{"formula": "Ag2MnGeS4", "sg": "No. 121", "xc": "DFT-r2SCAN", "me* [m0]": 0.34}
{"formula": "Cs2PdAs2", "sg": "Cmcm", "xc": "HSE06+SOC", "intrinsic carrier density at 900 K [cm^-3]": 6e+16}
{"formula": "Na2CuFeF7", "sg": "No. 9", "xc": "r²SCAN+U", "C46 [GPa]": 0.2}
{"formula": "CaGeN2", "sg": "No. 122", "case": "n-type conduction", "xc": "r²SCAN+SOC", "maximum power factor divided by relaxation time at 300 K [×10¹⁰ W/(m K² s)]": 2.3, "maximum power factor divided by relaxation time at 600 K [×10¹⁰ W/(m K² s)]": 6.4, "maximum power factor divided by relaxation time at 900 K [×10¹⁰ W/(m K² s)]": 11}
{"formula": "Pb7Br2F12", "sg": "No. 174", "xc": "r²SCAN+SOC", "SOC-induced valence-band spin splitting [meV]": 0.00, "spin-orbit-induced spin splitting in the conduction band [meV]": 260}
{"formula": "Nb12Ge3As", "sg": "Pmmm", "xc": "DFT-r2SCAN", "average volume per atom [Å3/atom]": 17.0}
{"formula": "ordered ScGa0.5Al0.5", "sg": "No. 225", "xc": "DFT-PBEsol", "calculated density [g/cc]": 4.20, "energy relative to competing phases [meV atom⁻¹]": 26, "density of states at the Fermi energy [per eV per atom]": 0.41}
{"formula": "LaNb2Al4", "sg": "I4/mmm", "case": "neutral La-on-Nb antisite, 28-atom cell", "xc": "r²SCAN+SOC", "density of states within about 0.4 eV of the Fermi energy [states/eV per atom]": 0.585}
{"formula": "Zr2Ta2MoC5", "sg": "No. 8", "case": "point defect B_C (next to 6 Ta), 1 in every 15 substituted", "xc": "HISS+SOC", "density of states within about 0.4 eV of the Fermi energy [states/eV per atom]": 0.217}
{"formula": "ordered K0.5Li0.5I0.5Cl0.5", "sg": "No. 156", "xc": "DFT-HSE06", "computed band gap [eV]": 5.57}
{"formula": "LaMnFeC2", "sg": "No. 119", "xc": "r²SCAN+SOC", "MAE/V [MJ/m³]": 1.52, "E_MCA [meV per magnetic atom]": 0.30, "anisotropy field Ba [T]": 7.7, "hardness parameter κ": 2.78, "theoretical maximum energy product [kJ/m³]": 49, "spin-only magnetisation [T]": 0.50}
{"formula": "MgSeF6", "sg": "No. 14", "xc": "DFT-r2SCAN", "static dielectric constant": 10.0}
{"formula": "YMg16Al12", "sg": "No. 217", "xc": "DFT-r2SCAN", "interband part of Im ε(ω) at a photon energy of 0.5 eV": 133, "interband part of Im ε(ω) at a photon energy of 0.75 eV": 77, "interband part of Im ε(ω) at a photon energy of 1 eV": 65, "interband part of Im ε(ω) at a photon energy of 1.25 eV": 70, "interband part of Im ε(ω) at a photon energy of 1.5 eV": 59, "interband part of Im ε(ω) at a photon energy of 2 eV": 27}
{"formula": "Zr6GaSb", "sg": "No. 200", "xc": "PET-OMat-S (machine-learned potential)", "bulk modulus B0 [GPa]": 95}
{"formula": "Cu5Ag", "sg": "No. 216", "xc": "MACE-MPA-0 (machine-learned potential)", "remark": "without LO-TO splitting", "highest-frequency Γ mode without LO–TO splitting [cm⁻¹]": 339}
{"formula": "Lu2WO6", "sg": "No. 19", "case": "point defect O_i", "xc": "r²SCAN with HSE06 band edges", "zero-phonon line (ZPL) for electron capture at q = -1 [eV]": 2.51, "relaxation energy for electron capture in charge state -1 [eV]": 1.68, "mean phonon energy of the q → q − 1 electron-capture transition with q = -1 [meV]": 61, "classical barrier height Eb for radiationless electron capture at defect charge -1 [eV]": 0.10, "peak emission energy Eem for electron capture at charge -1 (if radiative) [eV]": 0.83, "PL band width W(300 K) for electron capture by the -1 state [eV]": 0.83}